DFT results

Calculations on A15 PtNb₃ (space group Pm-3n, No. 223) with PBEsol+DMFT yield an electronic specific heat coefficient of 15.696 mJ/(mol K²). Calculations on Ti₅Co₆Nb (space group Cmmm, No. 65) with PBEsol+DMFT yield an electronic specific heat coefficient of 77.16 mJ/(mol K²). Calculations on AlMn₂ (space group I4/mmm, No. 139) with PBEsol+DMFT yield an electronic specific heat coefficient of 8.967 mJ/(mol K²). Calculations on Cu₃Ni₂Co (space group Pm, No. 6) with PBEsol+DMFT yield an electronic specific heat coefficient of 73.62 mJ/(mol K²). Calculations on RuLaSi₂ (space group Cmcm, No. 63) with PBEsol+DMFT yield an electronic specific heat coefficient of 4.504 mJ/(mol K²). With PBEsol+DMFT, we obtain for Co2Pt (space group P-3m1) an electronic specific heat coefficient of 48.15 mJ/(mol K²). Calculations on ZrPdCoSi₂ (space group F222, No. 22) with PBEsol+DMFT yield an electronic specific heat coefficient of 10.325 mJ/(mol K²). Calculations on V₂ScN (space group Cmmm, No. 65) with PBEsol+DMFT yield an electronic specific heat coefficient of 10.436 mJ/(mol K²). With PBEsol+DMFT, we obtain for Pt₃Co (space group P4/nmm, No. 129) an electronic specific heat coefficient of 59.04 mJ/(mol K²). With PBEsol+DMFT, we obtain for Ta2V (space group P4/mmm) an electronic specific heat coefficient of 13.731 mJ/(mol K²). Calculations on Ir₂MoMg (space group P4/mmm, No. 123) with PBEsol+DMFT yield an electronic specific heat coefficient of 5.616 mJ/(mol K²). With PBEsol+DMFT, we obtain for A15 RhCr₃ an electronic specific heat coefficient of 26.748 mJ/(mol K²). In experiments on RhCr3 (Pm-3n), the Sommerfeld coefficient is 34.6 mJ/(mol K²) (β A15). Calculations on a sheet of Ta₂NiS₆ (space group C2/m, No. 12) (1-layer) with PBEsol+DMFT yield an electronic specific heat coefficient of 4.257 mJ/(mol K²). Calculations on Ni₄RhPd₃As₂P₂ (space group I4mm, No. 107) with PBEsol+DMFT yield an electronic specific heat coefficient of 18.18 mJ/(mol K²). With PBEsol+DMFT, we obtain for C54 titanium digermanide (TiGe2) an electronic specific heat coefficient of 2.916 mJ/(mol K²). With PBEsol+DMFT, we obtain for PdZr₂ (space group Fmmm, No. 69) an electronic specific heat coefficient of 5.496 mJ/(mol K²). With PBEsol+DMFT, we obtain for a (0001) film of Bi₂Ti₆N (~14 Å thick, indexed on the ordered crystal's axes, outermost Bi replaced by Sb) an electronic specific heat coefficient of 43.434 mJ/(mol K²). Calculations on V2Mn4GeSi (space group I4mm) with PBEsol+DMFT yield an electronic specific heat coefficient of 26.704 mJ/(mol K²). With PBEsol+DMFT, we obtain for cobalt (0001) (Co) (space group P6/mmm, No. 191) (8.0 Å thick film) an electronic specific heat coefficient of 20.77 mJ/(mol K²). With PBEsol+DMFT, we obtain for Nb6PdAu (space group Pm-3) an electronic specific heat coefficient of 36.720 mJ/(mol K²). Calculations on Cu₂AgNi (1 0 0) (space group I4/mmm, No. 139) (3.7 Å thick film) with PBEsol+DMFT yield an electronic specific heat coefficient of 9.808 mJ/(mol K²). With PBEsol+DMFT, we obtain for paramontroseite VO2 (space group Pnma) an electronic specific heat coefficient of 27.783 mJ/(mol K²). Calculations on Rh₄WV (space group P2/m, No. 10) with PBEsol+DMFT yield an electronic specific heat coefficient of 11.460 mJ/(mol K²). With PBEsol+DMFT, we obtain for Cu₂LuLaO₅ (space group Cm, No. 8) ([010] axis strained uniaxially by +1.2%) an electronic specific heat coefficient of 11.664 mJ/(mol K²). With PBEsol+DMFT, we obtain for B2 nickel monoaluminide (NiAl) (+4.5% shear, axes [001] and [110]) an electronic specific heat coefficient of 1.998 mJ/(mol K²). With PBEsol+DMFT, we obtain for RuW (space group Pm-3m, No. 221) (at the lattice parameters of TiRu) an electronic specific heat coefficient of 13.922 mJ/(mol K²). With PBEsol+DMFT, we obtain for Cu3AgV4O12 (space group Im-3) an electronic specific heat coefficient of 106.34 mJ/(mol K²). Calculations on CoNi₆Ru₅ (space group Immm, No. 71) with PBEsol+DMFT yield an electronic specific heat coefficient of 56.98 mJ/(mol K²). With PBEsol+DMFT, we obtain for PbTi₄C₂Se (space group P-6m2, No. 187) (at the lattice parameters of Zr₄PbC₂Se) an electronic specific heat coefficient of 13.872 mJ/(mol K²). Calculations on ZnRu₂V (space group Immm, No. 71) with PBEsol+DMFT yield an electronic specific heat coefficient of 10.404 mJ/(mol K²). Calculations on PdNiLaAs₂ (space group I-4m2, No. 119) with PBEsol+DMFT yield an electronic specific heat coefficient of 4.910 mJ/(mol K²). With PBEsol+DMFT, we obtain for CoPt₇ (space group I4/mmm, No. 139) (at the lattice parameters of Rh₇Co) an electronic specific heat coefficient of 81.76 mJ/(mol K²).